[r²SCAN] Rb2PtH4 (space group P42/mnm, No. 136): 50 K vibrational entropy = 42.7 J/(mol K), 100 K vibrational entropy = 86.8 J/(mol K), 200 K vibrational entropy = 142.1 J/(mol K), 298 K vibrational entropy = 180.6 J/(mol K), 600 K vibrational entropy = 263.9 J/(mol K), 1000 K vibrational entropy = 338.1 J/(mol K)
[PBEsol+DMFT] IrNiCu (space group I4mm, No. 107): Sommerfeld coefficient = 11.559 mJ/(mol K²)
[PBEsol+DMFT] YNiAu4 (space group F-43m): Sommerfeld coefficient = 20.520 mJ/(mol K²)
[r²SCAN] MnRu4Ge3 (space group I4/mmm, No. 139): E_above_hull = 44 meV/atom, cohesive energy Ec = 5.27 eV/atom, density of states at the Fermi level = 0.43 per eV per atom, bare linear specific-heat coefficient γb = 8.00 mJ/(mol K²), ρ = 10.41 g cm⁻³
[r²SCAN] Mg2AsN3 (space group Cmc21, No. 36): 50 K vibrational entropy = 2.4 J/(mol K), 100 K vibrational entropy = 14.4 J/(mol K), 200 K vibrational entropy = 50.4 J/(mol K), 298 K vibrational entropy = 85.8 J/(mol K), 600 K vibrational entropy = 170.4 J/(mol K), 1000 K vibrational entropy = 241.8 J/(mol K)
[r²SCAN] VAlGe (space group P4/nmm): E_above_hull = 22 meV/atom, cohesive energy Ec = 4.32 eV/atom, density of states at the Fermi level = 0.52 per eV per atom, bare linear specific-heat coefficient γb = 3.69 mJ/(mol K²), ρ = 5.43 g cm⁻³
[r²SCAN] Y12Ni6Ge (space group Im-3, No. 204): E_above_hull = 25 meV/atom, cohesive energy Ec = 4.63 eV/atom, density of states at the Fermi level = 0.89 per eV per atom, bare linear specific-heat coefficient γb = 39.9 mJ/(mol K²), ρ = 5.48 g cm⁻³
[r²SCAN] GaAlN2 (space group Pmc21, No. 26): CV at 50 K = 4.4 J/(mol K), CV at 100 K = 18.4 J/(mol K), CV at 200 K = 45.2 J/(mol K), CV at 298 K = 64.8 J/(mol K), CV at 600 K = 88.0 J/(mol K), CV at 1000 K = 95.2 J/(mol K)
[r²SCAN] La2PtGe (space group P21/m, No. 11): E_above_hull = 36 meV/atom, cohesive energy Ec = 5.45 eV/atom, density of states at the Fermi level = 0.31 per eV per atom, bare linear specific-heat coefficient γb = 2.88 mJ/(mol K²), ρ = 8.46 g cm⁻³, formation energy per atom including spin-orbit coupling = -1.078 eV/atom
[PBEsol+DMFT] W2TiSe4Te2 (space group P3m1, No. 156): Sommerfeld coefficient = 10.080 mJ/(mol K²)
[first-order quasi-harmonic phonons in HSE06 (with r2SCAN's k-mesh correction)] phenacite (beryllium silicate) (Be2SiO4): orientationally averaged CLTE at room temperature calculated with HSE06 = 3.0 ×10⁻⁶ K⁻¹, HSE06 average coefficient of linear thermal expansion between 300 and 1000 K = 5.5 ×10⁻⁶ K⁻¹, mode-averaged Gruneisen parameter ⟨γ⟩ from HSE06 at room temperature = 0.65, (∂P/∂T)_V at room temperature (HSE06) = 1.66 MPa/K, B_Reuss at room temperature from HSE06 = 183.5 GPa, Cp(300 K) from HSE06 = 95.9 J/(mol K); vs experiment: linear thermal expansion coefficient = 6.4 10⁻⁶/K (phenacite), Grüneisen parameter = 1.02 (phenacite, high-temperature limit, thermal expansion), bulk modulus = 208.6 GPa (phenakite, 298 K), heat capacity = 95.2 J/(mol K) (phenacite)
[r²SCAN] CuFe2InSe4 (space group I-42m, No. 121): CV at 50 K = 72.0 J/(mol K), CV at 100 K = 136.0 J/(mol K), CV at 200 K = 179.2 J/(mol K), CV at 298 K = 189.6 J/(mol K), CV at 600 K = 196.8 J/(mol K), CV at 1000 K = 198.4 J/(mol K)
[PBEsol+DMFT] Rh4Ni (space group R-3m, No. 166): Sommerfeld coefficient = 24.560 mJ/(mol K²)
[r2SCAN, harmonic] AgZn3AuO5 (space group Cm): upper edge divided by lower edge of the lowest-frequency gap in the r2SCAN phonon spectrum (set to 1 without a gap) = 1.15, zero-point energy (r2SCAN) = 57.4 meV/atom, DFT (r2SCAN) vibrational entropy at T = 298 K = 245 J/(mol K)
[r2SCAN+rVV10] SbF5 (space group C2/c): 50 K vibrational entropy = 18.0 J/(mol K), 100 K vibrational entropy = 49.8 J/(mol K), 200 K vibrational entropy = 106.8 J/(mol K), 298 K vibrational entropy = 150.6 J/(mol K), 600 K vibrational entropy = 242.4 J/(mol K), 1000 K vibrational entropy = 316.2 J/(mol K)
[r2SCAN+rVV10] ZrTeS (space group Pm, No. 6): E_above_hull = 134 meV/atom, cohesive energy Ec = 5.15 eV/atom, density of states at the Fermi level = 0.50 per eV per atom, bare linear specific-heat coefficient γb = 3.54 mJ/(mol K²), ρ = 5.53 g cm⁻³, formation energy per atom including spin-orbit coupling = -1.291 eV/atom